First-principles data

Task: estimate the r2SCAN and r2SCAN+rVV10 result for CaZnTe2O6 (space group C2/c, #15).
Answer: max. polar LO freq. 812 cm-1

Q: What does r2SCAN give for LaAuC2O6 (space group C2/c, #15)?
A: The max. polar LO freq. is 1635 cm-1.

Q: What does r2SCAN and r2SCAN+rVV10 give for Al2GaTe3 (space group C2/m, #12)?
A: The max. polar LO freq. is 373 cm-1.

Q: What does r2SCAN and HSE06 give for TbCu(SO4)(OH)3 (space group Pnma)?
A: The max. polar LO freq. is 3737 cm-1.